Simulation summary

| Formula | Symmetry | Theory | Result |
|---|---|---|---|
| silver | - | GGA-PBE | cell volume V 71.28 Å³; number of atoms in the cell 4; volume per atom 17.82 Å³ |
| Co3SbSn5 | P2/m | r²SCAN | conventional cell volume 385.0 Å³; number of atoms in the cell 18 |
| Au2CuSn3 | R-3c | PET-OMAD-S (machine-learned potential) | unit-cell volume (hexagonal axes) 762.4 Å³; number of formula units Z 6 |
| BiLa2O5 | P21/c | HSE | conventional cell volume (Z = 4) 514.9 Å³ |